| Formula | Functional | Remark | Threshold voltage shift ΔV$_{th}$ [V] | Change in thickness on adding the layer [angstrom] | Energy per cation relative to the crystalline oxide [eV] |
|---|---|---|---|---|---|
| amorphous SiO2/HfO2 with an oxide layer of 75% Al and 25% In | DFT-r2SCAN | a learned potential made the glass | 0.015 | 2.10 | 0.422 |
| amorphous SiO$_2$/HfO$_2$ with a mixed-oxide dipole layer (75% Ga, 25% W) | DFT-r2SCAN | a learned potential made the glass | 0.185 | 2.66 | 0.264 |
| amorphous SiO$_2$/HfO$_2$ with a mixed-oxide dipole layer (75% Nb, 25% Ac) | DFT-r2SCAN | a learned potential made the glass | -0.181 | 3.36 | -0.333 |